When Ni1 Pd2 Pt3 Sb6 (R-3, No. 148) is calculated with PBEsol+DMFT, the electronic heat capacity coefficient is 13.97 mJ/(mol K²). We ran r²SCAN on La1 Sc2 Se4 Y1 (P2/m, No. 10) and found that its energy above the convex hull is 47 meV per atom, its energy of cohesion is 5.22 eV/atom, its electronic DOS g(E$_{F}$) is 0.59 per eV per atom, its unenhanced Sommerfeld coefficient γ is 11.04 mJ/(mol K²) and its volumetric mass density is 5.67 g/cm3.